DFT results

tetragonal MnFePt6 (space group P4/mmm, no. 123) was studied in DFT (PBE), where its unit-cell volume (8 atoms) equals 120.3 Å³. Within r2SCAN+rVV10, monoclinic Tl2NpBr8 (space group C2/m, no. 12) is found to have a volume of the unit cell (22 atoms) of 755.7 Å³.